Calculated properties

formula, symmetry, theory, remark, result
Al2Mo3Fe, P3m1, r²SCAN, not the ground state, "density of states N(E) averaged over approximately EF ± 0.4 eV 0.565 states/eV per atom; spin polarization ratio near the Fermi energy 8.10 %; Γ-point frequency of the computational cell's topmost phonon branch 373.8 cm⁻¹; largest on-site spin moment 2.515 μ_B; energy of mixing ΔE_mix (reference states: Fe2Al and Mo2Al, both in space group P-3m1) 108.5 meV/atom"
MnK2H5, P4/mmm, r²SCAN, not the ground state; doubtful: it relaxed to a cell whose proportions differ from the given one's by over 8%, largest on-site spin moment 3.586 μ_B
Na2P, C2/m, r²SCAN, -, magnetic moment per atom 0.00 Bohr magnetons per atom
Rb2CaSnO4, P2/m, GGA-PBEsol, -, direction-averaged optical dielectric constant 3.825; polarization-averaged long-wavelength refractive index 1.956
NpAg3Rb4Br12, Im-3m, r²SCAN+U, -, zz component of the Rb electric-field-gradient tensor in its principal axis system 1.80 ×10²¹ V/m²; EFG asymmetry parameter η at the Rb site 0.00; magnitude of e²qQ/h at the Rb site 5.82 MHz; frequency of the uppermost Rb NQR line 2.91 MHz; zz component of the Ag electric-field-gradient tensor in its principal axis system -0.84 ×10²¹ V/m²; EFG asymmetry parameter η at the Ag site 0.14
Cmcm YGe(001) on Fm-3m TiC(100), -, r²SCAN+rVV10, -, W_sep 1.90 J/m²; smallest cross-interface atomic separation 1.94 angstrom; CPD -1.35 eV
AlMnPb2S5, Cmc21, r²SCAN, -, cell volume per atom 22.6 Å³/atom
VMn2Se4, C2/m, r²SCAN, without LO-TO splitting, highest phonon wavenumber at q = 0 (without LO–TO splitting) 242 cm⁻¹